DFT results

We ran PET-OMat-S (machine-learned potential) on ZrTi2Ta2N5 (space group Immm) and found that its unit cell volume is 212.5 Å³, its number of atoms in the cell is 20 and its volume per atom is 10.62 Å³. When Ir2Pt (space group Immm) is calculated with SevenNet-l3i5 (machine-learned potential), the unit cell volume is 89.76 Å³ and the number of atoms in the cell is 6. When HfZrZn2 (space group Fm-3m) is calculated with vdW-DF-cx, the unit cell volume (16 atoms) is 282.3 Å³ and the volume per atom is 17.64 Å³. When orthorhombic tin selenide (Sn3Se5) (space group No. 62) is calculated with r²SCAN+rVV10, the unit cell volume (Z = 4) is 928.0 Å³ and the volume per atom is 29.00 Å³. When ZrN (space group P-62m) is calculated with r²SCAN-L, the unit cell volume (Z = 3) is 79.39 Å³. When orthorhombic Ba4BiAsO8 (space group No. 65) is calculated with r2SCAN, the unit cell volume (28 atoms) is 468.6 Å³ and the volume per atom is 16.74 Å³. When In3PAsSb (space group Imm2) is calculated with PET-OMAD-S (machine-learned potential), the unit cell volume is 350.7 Å³, the number of atoms in the cell is 12 and the volume per atom is 29.23 Å³. When orthorhombic Sc-Ni-In compound ScNi4In (space group No. 65) is calculated with PBEsol, the unit cell volume is 169.0 Å³, the number of atoms in the cell is 12 and the volume per atom is 14.08 Å³.